U3Os3Sb4 in I-42d by r²SCAN -> unit-cell volume (40 atoms) 903.6 Å³
Na4ReN3 in Cc by r²SCAN -> unit cell volume 522.6 Å³, number of atoms in the cell 32
CoPd2Ge7Sb in P1 by GGA-PBEsol -> unit-cell volume 197.0 Å³, number of formula units Z 1
Ta2CoAg in Pmm2 by GGA-PBEsol -> unit cell volume 61.38 Å³, number of formula units Z 1, volume per atom 15.34 Å³
MnFeCo3Ni2Pd in C2/c by GGA-PBEsol -> conventional cell volume 362.1 Å³, number of formula units Z 4
PbSn in Pmna by vdW-DF-cx -> conventional cell volume 305.9 Å³, number of formula units Z 4, volume per atom 38.24 Å³
Pb5HgO6 in C2/m by MACE-MPA-0 (machine-learned potential) -> volume of the unit cell (24 atoms) 439.6 Å³
BaMn3Ni6P5 in P6_3/mmc by GGA-PBE -> volume of the conventional unit cell (30 atoms) 400.8 Å³, volume per atom 13.36 Å³
CuS in F-43m by GAM -> unit cell volume (Z = 4) 148.0 Å³
VMoS2Se2 in C2/m by r2SCAN+rVV10 -> volume of the unit cell 228.0 Å³, number of atoms in the cell 12
Fe3Ni2 in Immm by r²SCAN -> volume of the unit cell (Z = 2) 114.2 Å³
InGaBi2 in P3m1 by optB88-vdW -> cell volume 148.2 Å³, number of atoms in the cell 4